FeB-type PtY(101) surface by DFT-r2SCAN => work function 2.69 eV
NbO$_4$Si [I4$_1$/amd] by DFT-r2SCAN => band-gap shift per unit pressure -15.1 meV/GPa, calculated dE_g/d ln V 3.17 eV, normalized volume derivative of the magnetic moment, (V/M)(dM/dV) 0.20, bulk modulus B 211 GPa